Calculated properties

Calculations on NiVSbO6 (space group Cc) with PBEsol (remark: not the ground state) yield a cell volume V of 489.0 Å³, a number of atoms in the cell of 36 and a volume per atom of 13.58 Å³.
With r2SCAN, we obtain for ordered Zr<sub>3</sub>In<sub>0.5</sub>Al<sub>0.5</sub> (space group Pm-3) a cell volume V (8 atoms) of 175.1 Å³.
With r2SCAN, we obtain for Ag<sub>2</sub>HOI (space group Pnma) a cell volume V (Z = 4) of 425.2 Å³.
Calculations on Co<sub>9</sub>Sc<sub>2</sub>La (space group R-3m) with r2SCAN yield a cell volume V (hexagonal axes, Z = 3) of 506.5 Å³.
With WC, we obtain for SnC (space group P3m1) a cell volume V (Z = 5) of 158.8 Å³.
Calculations on Cd2SeTe (space group Pmn21) with PET-OMat-S (machine-learned potential) yield a cell volume V of 263.9 Å³ and a number of atoms in the cell of 8.
Calculations on Be<sub>3</sub>Zn<sub>2</sub>Si<sub>5</sub>N<sub>10</sub> (space group Pc) with HSE06 yield a cell volume V of 726.4 Å³, a number of formula units Z of 4 and a volume per atom of 9.080 Å³.
With r2SCAN, we obtain for Sn<sub>2</sub>GaLa<sub>5</sub> (space group I4/mcm) a cell volume V of 1043 Å³ and a number of formula units Z of 4.
With SevenNet-0 (machine-learned potential), we obtain for PtCuAl (space group P3m1) a cell volume V (Z = 1) of 42.97 Å³.
Calculations on GaCuSi<sub>2</sub>As<sub>4</sub> (space group I-4) with r2SCAN yield a cell volume V (16 atoms) of 336.5 Å³.
With PBE, we obtain for CoTiZrSi<sub>2</sub> (space group I-4m2) a cell volume V of 154.4 Å³, a number of atoms in the cell of 10 and a volume per atom of 15.44 Å³.
With SevenNet-0 (machine-learned potential), we obtain for anatase (TiO<sub>2</sub>) a cell volume V of 140.9 Å³ and a number of formula units Z of 4.
Calculations on Y<sub>6</sub>TeO<sub>12</sub> (space group R-3) with PBE yield a cell volume V (hexagonal axes) of 789.4 Å³, a number of formula units Z of 3 and a volume per atom of 13.85 Å³.
Calculations on FePdCo2 (space group I4/mmm) with PET-OMat-S (machine-learned potential) yield a cell volume V of 98.55 Å³ and a number of atoms in the cell of 8.
With HSE06, we obtain for RbTlSiS3 (space group C2/m) a cell volume V of 719.3 Å³ and a number of formula units Z of 4.
Calculations on NbV2Mo3Si2 (space group C2) with r2SCAN+D3(BJ) yield a cell volume V of 224.9 Å³ and a number of formula units Z of 2.
Calculations on ordered PbS<sub>0.2</sub>Se<sub>0.6</sub>Te<sub>0.2</sub> (space group R3m) with PBEsol yield a cell volume V (hexagonal axes) of 863.2 Å³ and a number of atoms in the cell of 30.
With r2SCAN, we obtain for Nb3Hg2 (space group I4/mmm) a cell volume V (Z = 2) of 192.0 Å³.
With PBEsol, we obtain for NiIr<sub>2</sub>Ge<sub>2</sub>Si (space group P3m1) a cell volume V (6 atoms) of 84.40 Å³ and a volume per atom of 14.07 Å³.
With r2SCAN, we obtain for InZn<sub>2</sub>La<sub>4</sub> (space group R-3m) a cell volume V (hexagonal axes, 21 atoms) of 625.6 Å³.
Calculations on Zn<sub>3</sub>Mg<sub>3</sub>S<sub>2</sub>Te<sub>3</sub>Se (space group Cm) with PBEsol yield a cell volume V (Z = 2) of 622.8 Å³.
Calculations on Ga<sub>2</sub>PAs (space group P3m1) with GFN1-xTB (tight binding) yield a cell volume V of 92.68 Å³, a number of formula units Z of 1 and a volume per atom of 23.17 Å³.
Calculations on AlSc<sub>2</sub>N<sub>3</sub> (space group P-3m1) with PBE yield a cell volume V (6 atoms) of 62.79 Å³ and a volume per atom of 10.46 Å³.
With PBEsol, we obtain for K2MoCl6 (space group Fm-3m) a cell volume V of 920.1 Å³ and a number of formula units Z of 4.
Calculations on CoBr<sub>2</sub> (space group P-3m1) with r2SCAN+U+rVV10 yield a cell volume V of 74.10 Å³, a number of atoms in the cell of 3 and a volume per atom of 24.70 Å³.
Calculations on Sb<sub>2</sub>NH<sub>3</sub>O<sub>3</sub> (space group P31m) with r2SCAN+rVV10 yield a cell volume V (9 atoms) of 120.3 Å³.
With r2SCANh, we obtain for Cd<sub>15</sub>PbGe<sub>16</sub>N<sub>32</sub> (space group P1) a cell volume V of 841.0 Å³ and a number of atoms in the cell of 64.
With r2SCAN+U+rVV10, we obtain for wurtzite MnO (space group P6<sub>3</sub>mc) a cell volume V of 52.60 Å³, a number of formula units Z of 2 and a volume per atom of 13.15 Å³.
With r2SCAN+U, we obtain for FeK<sub>2</sub>F<sub>7</sub> (space group I4/mmm) a cell volume V of 300.6 Å³ and a number of atoms in the cell of 20.
With PBEsol, we obtain for Ni<sub>3</sub>CoSi<sub>4</sub> (space group Pm) a cell volume V of 93.71 Å³, a number of atoms in the cell of 8 and a volume per atom of 11.71 Å³.
Calculations on ZrHf<sub>3</sub>O<sub>8</sub> (space group P1) with r2SCAN yield a cell volume V of 134.3 Å³, a number of formula units Z of 1 and a volume per atom of 11.19 Å³.
With MACE-MPA-0 (machine-learned potential), we obtain for Ti4AsN2S (space group P-6m2) a cell volume V of 100.2 Å³ and a number of atoms in the cell of 8.